Calculated properties

In$_4$Ir$_2$Mg (R$\bar{3}$m, no. 166); r2SCAN; energy above hull: 77 meV/atom; cohesive energy: 3.90 eV/atom; states at Fermi level: 0.42 per eV per atom; unenhanced Sommerfeld coefficient: 7.00 mJ/(mol K²); density: 9.11 g/cm³; formation energy with spin-orbit coupling: -0.246 eV/atom